Calculated properties

SnOF2 in Pca2_1
functional: r2SCAN+rVV10
remark: elastically unstable
elastic constant (C44): -5.1 GPa
elastic constant (C55): 89.8 GPa
elastic constant (C66): 7.7 GPa

IrNiAs in P4/nmm
functional: r2SCAN
elastic constant (C11): 289 GPa
elastic constant (C12): 179 GPa
elastic constant (C13): 185 GPa
elastic constant (C33): 387 GPa
elastic constant (C44): 51.0 GPa
elastic constant (C66): 65.0 GPa

GaNiZnO4 in C2/c
functional: r2SCAN+U
elastic constant (C46): -2.1 GPa

C3H9Br3P2 in P21/c
functional: r2SCAN+rVV10
elastic constant (C46): -1.1 GPa

PbZrO3 in P21/c
functional: r2SCAN
elastic constant (C46): -6.4 GPa

RhAl3S6 in R-3
functional: r2SCAN
elastic constant (C11): 178 GPa
elastic constant (C12): 50.3 GPa
elastic constant (C13): 50.7 GPa
elastic constant (C33): 134 GPa
elastic constant (C44): 51.2 GPa
elastic constant (C14): -0.1 GPa

ZrHf2O in Cc
functional: r2SCAN
elastic constant (C46): -15.8 GPa

Al2AuPd8 in C2/m
functional: r2SCAN
elastic constant (C46): 8.4 GPa

SrMgIrZn in R3m
functional: r2SCAN
elastic constant (C11): 118 GPa
elastic constant (C12): 62.0 GPa
elastic constant (C13): 32.6 GPa
elastic constant (C33): 62.1 GPa
elastic constant (C44): 16.9 GPa
elastic constant (C14): -0.2 GPa

silver metagermanate (Ag2GeO3) in P2_12_12_1
functional: r2SCAN
elastic constant (C11): 120 GPa
elastic constant (C12): 80.7 GPa
elastic constant (C13): 91.5 GPa
elastic constant (C22): 91.1 GPa
elastic constant (C23): 78.5 GPa
elastic constant (C33): 115 GPa

AlFeMnB2 in Amm2
functional: r2SCAN
elastic constant (C11): 357 GPa
elastic constant (C12): 77.3 GPa
elastic constant (C13): 101 GPa
elastic constant (C22): 406 GPa
elastic constant (C23): 134 GPa
elastic constant (C33): 362 GPa

Ga7Ti3 in C2/m
functional: r2SCAN
elastic constant (C11): 175 GPa
elastic constant (C12): 62.5 GPa
elastic constant (C13): 79.8 GPa
elastic constant (C22): 209 GPa
elastic constant (C23): 76.8 GPa
elastic constant (C33): 205 GPa

Ag4Ca2Sr3 in C2/m
functional: r2SCAN
elastic constant (C11): 33.0 GPa
elastic constant (C12): 23.4 GPa
elastic constant (C13): 18.1 GPa
elastic constant (C22): 44.0 GPa
elastic constant (C23): 27.2 GPa
elastic constant (C33): 33.8 GPa

C8H8Cu3Na2O16 in P-1
functional: r2SCAN+rVV10
elastic constant (C11): 36.6 GPa
elastic constant (C12): 10.7 GPa
elastic constant (C13): 14.7 GPa
elastic constant (C22): 23.9 GPa
elastic constant (C23): 18.5 GPa
elastic constant (C33): 45.5 GPa

Ti4La2O11 in C2/c
functional: r2SCAN
elastic constant (C46): -0.9 GPa

In3Sc7 in Immm
functional: r2SCAN
elastic constant (C11): 129 GPa
elastic constant (C12): 33.6 GPa
elastic constant (C13): 53.1 GPa
elastic constant (C22): 136 GPa
elastic constant (C23): 21.8 GPa
elastic constant (C33): 139 GPa

TiLiO2 in P-1
functional: r2SCAN+U
elastic constant (C11): 195 GPa
elastic constant (C12): 54.4 GPa
elastic constant (C13): 68.2 GPa
elastic constant (C22): 218 GPa
elastic constant (C23): 58.2 GPa
elastic constant (C33): 259 GPa

Y4SiAsSe2 in P2/m
functional: r2SCAN
elastic constant (C46): 17.2 GPa

NaTi2Cl6 in C2/m
functional: r2SCAN+U
elastic constant (C44): 11.3 GPa
elastic constant (C55): 12.2 GPa
elastic constant (C66): 15.7 GPa
elastic constant (C15): -2.4 GPa
elastic constant (C25): 2.4 GPa
elastic constant (C35): 1.6 GPa

Pt2PdB2 in Cc
functional: r2SCAN
elastic constant (C46): -19.6 GPa

Al4Zn in R-3m
functional: r2SCAN
elastic constant (C11): 143 GPa
elastic constant (C12): 69.2 GPa
elastic constant (C13): 64.8 GPa
elastic constant (C33): 145 GPa
elastic constant (C44): 35.1 GPa
elastic constant (C14): -3.1 GPa

Ga5P3Te2S in Pmm2
functional: r2SCAN
elastic constant (C11): 124 GPa
elastic constant (C12): 15.8 GPa
elastic constant (C13): 37.6 GPa
elastic constant (C22): 143 GPa
elastic constant (C23): 39.2 GPa
elastic constant (C33): 89.3 GPa

GeSiO4 in I-4
functional: r2SCAN
elastic constant (C16): -1.0 GPa

Sc7Co2Te2 in Imm2
functional: r2SCAN
elastic constant (C11): 131 GPa
elastic constant (C12): 52.0 GPa
elastic constant (C13): 58.6 GPa
elastic constant (C22): 109 GPa
elastic constant (C23): 53.7 GPa
elastic constant (C33): 104 GPa

LiMo3O16P3 in P-1
functional: r2SCAN+U
elastic constant (C44): 25.4 GPa
elastic constant (C55): 29.1 GPa
elastic constant (C66): 25.4 GPa
elastic constant (C14): -0.1 GPa
elastic constant (C15): 2.6 GPa
elastic constant (C16): 3.3 GPa

La2Ru2Sn in C2/c
functional: r2SCAN
elastic constant (C44): 26.0 GPa
elastic constant (C55): 25.3 GPa
elastic constant (C66): 40.8 GPa
elastic constant (C15): -9.4 GPa
elastic constant (C25): 1.7 GPa
elastic constant (C35): -10.0 GPa

cristobalite-type boron arsenate in I-4
functional: r2SCAN
elastic constant (C11): 126 GPa
elastic constant (C12): -14.6 GPa
elastic constant (C13): 50.2 GPa
elastic constant (C33): 124 GPa
elastic constant (C44): 56.1 GPa
elastic constant (C66): 41.6 GPa

C36H34O2 in P-1
functional: r2SCAN+rVV10
elastic constant (C24): -12.4 GPa
elastic constant (C25): -1.3 GPa
elastic constant (C26): 0.7 GPa
elastic constant (C34): -13.3 GPa
elastic constant (C35): 1.0 GPa
elastic constant (C36): 0.9 GPa

GaMnSr2S5 in P1
functional: r2SCAN
elastic constant (C11): 100 GPa
elastic constant (C12): 26.2 GPa
elastic constant (C13): 25.6 GPa
elastic constant (C22): 77.0 GPa
elastic constant (C23): 40.0 GPa
elastic constant (C33): 66.8 GPa

Ba2CoInO5 in P21
functional: r2SCAN+U
elastic constant (C44): 36.3 GPa
elastic constant (C55): 47.8 GPa
elastic constant (C66): 42.0 GPa
elastic constant (C15): 0.0 GPa
elastic constant (C25): 0.2 GPa
elastic constant (C35): -1.0 GPa

Nb5PbSe8 in C2/m
functional: r2SCAN
elastic constant (C44): 23.7 GPa
elastic constant (C55): 45.0 GPa
elastic constant (C66): 28.9 GPa
elastic constant (C15): 2.5 GPa
elastic constant (C25): 3.9 GPa
elastic constant (C35): 12.4 GPa

Mo3W in C2/m
functional: r2SCAN
elastic constant (C44): 116 GPa
elastic constant (C55): 158 GPa
elastic constant (C66): 116 GPa
elastic constant (C15): -21.3 GPa
elastic constant (C25): 0.1 GPa
elastic constant (C35): 21.6 GPa